When ZrTiW [Imma, #74] is calculated with DFT-r2SCAN, the ΔE_f is 0.02 eV/atom.